Calculated properties

[r2SCAN with HSE06 band edges] calcium metasilicate-walstromite, point defect Oᵢ: no-phonon line energy for electron trapping by the defect in charge state -1 = 3.51 eV, Franck–Condon shift for electron capture at charge -1 = 1.68 eV, mean phonon energy of the q → q − 1 electron-capture transition with q = -1 = 75 meV, lower bound on the Huang–Rhys factor S for electron capture in charge state -1 = 22.5, classical nonradiative multiphonon (NMP) barrier for electron capture in charge state -1 = 0.50 eV, vertical emission energy for radiative electron capture by the -1 state = 1.83 eV